{"compound": "CsAgScCl5", "space_group": "C2/c, no. 15", "method": "r2SCAN+rVV10", "nearest neighbours (Sc–Cl) [Å]": 2.46, "nearest neighbours (Ag–Cl) [Å]": 2.59, "nearest neighbours (Cs–Cl) [Å]": 3.36}
{"compound": "BiCrIrO6", "space_group": "P42nm", "method": "r2SCAN+U", "nearest neighbours (Ir–O) [Å]": 1.96, "nearest neighbours (Cr–O) [Å]": 1.97, "nearest neighbours (Bi–O) [Å]": 2.13}
{"compound": "Ca5Ag4Au", "space_group": "P4/mmm, no. 123", "method": "DFT-r2SCAN", "nearest neighbours (Ca–Au) [Å]": 3.13, "nearest neighbours (Ca–Ag) [Å]": 3.18}
{"compound": "Sm3Tb5N8", "space_group": "R-3m, no. 166", "method": "DFT-r2SCAN", "nearest neighbours (Tb–N) [Å]": 2.47, "nearest neighbours (Sm–N) [Å]": 2.51}
{"compound": "BaCu2Ga5", "space_group": "Immm, no. 71", "method": "DFT-r2SCAN", "nearest neighbours (Cu–Ga) [Å]": 2.37, "nearest neighbours (Ba–Cu) [Å]": 3.40}
{"compound": "Hf2ZrGe", "space_group": "Cmcm", "method": "DFT-r2SCAN", "nearest neighbours (Hf–Ge) [Å]": 2.74, "nearest neighbours (Zr–Ge) [Å]": 2.85}
{"compound": "SrIr2In9", "space_group": "P6/mmm, no. 191", "method": "DFT-r2SCAN", "nearest neighbours (Ir–In) [Å]": 2.58, "nearest neighbours (Sr–In) [Å]": 3.82}
{"compound": "NaLa(CO3)2", "space_group": "Pmc21, no. 26", "method": "DFT-r2SCAN", "nearest neighbours (C–O) [Å]": 1.28, "nearest neighbours (Na–O) [Å]": 2.33, "nearest neighbours (La–O) [Å]": 2.52}
{"compound": "MgAg3Au4", "space_group": "I4/mmm", "method": "DFT-r2SCAN", "nearest neighbours (Ag–Au) [Å]": 2.87, "nearest neighbours (Mg–Au) [Å]": 2.87, "nearest neighbours (Ag–Ag) [Å]": 2.91}
{"compound": "Ra5HO4", "space_group": "C2/m, no. 12", "method": "DFT-r2SCAN", "nearest neighbours (Ra–O) [Å]": 2.73, "nearest neighbours (Ra–H) [Å]": 2.95}
{"compound": "Mg14HfSn", "space_group": "Amm2", "method": "DFT-r2SCAN", "nearest neighbours (Mg–Mg) [Å]": 3.04, "nearest neighbours (Hf–Sn) [Å]": 3.10}
{"compound": "LuV2O6", "space_group": "P-1", "method": "r2SCAN+U", "nearest neighbours (V–O) [Å]": 1.69, "nearest neighbours (Lu–O) [Å]": 2.18}
{"compound": "GeSb (germanium antimonide)", "space_group": "R-3m, no. 166", "method": "r2SCAN+rVV10", "nearest neighbours (Ge–Ge) [Å]": 2.44, "nearest neighbours (Ge–Sb) [Å]": 2.66}
{"compound": "C10H10Li2O8S2", "space_group": "P21/c, no. 14", "method": "r2SCAN+rVV10", "nearest neighbours (H–O) [Å]": 0.97, "nearest neighbours (H–C) [Å]": 1.08, "nearest neighbours (C–C) [Å]": 1.37, "nearest neighbours (O–S) [Å]": 1.45, "nearest neighbours (Li–O) [Å]": 1.88}
{"compound": "P4O6S4", "space_group": "I-4c2, no. 120", "method": "r2SCAN+rVV10", "nearest neighbours (P–O) [Å]": 1.62, "nearest neighbours (P–S) [Å]": 1.87}
{"compound": "Ca3Pd4Bi2As2", "space_group": "P-3m1, no. 164", "method": "DFT-r2SCAN", "nearest neighbours (Pd–As) [Å]": 2.65, "nearest neighbours (Pd–Bi) [Å]": 2.76, "nearest neighbours (Ca–Pd) [Å]": 2.98}